We ran diffusion Monte Carlo on cohesion (with LDA's fixed nodes) on NaBaI3 (Cmcm) and found that its cohesive energy by diffusion Monte Carlo is 3.33 eV per atom. When Rb2GeTeO6 (R3) is calculated with diffusion Monte Carlo on cohesion (with LDA's fixed nodes), the cohesive energy by diffusion Monte Carlo is 3.98 eV per atom. When Y4C3 (I-43d) is calculated with diffusion Monte Carlo on cohesion (with LDA's fixed nodes), the cohesive energy by diffusion Monte Carlo is 6.16 eV per atom.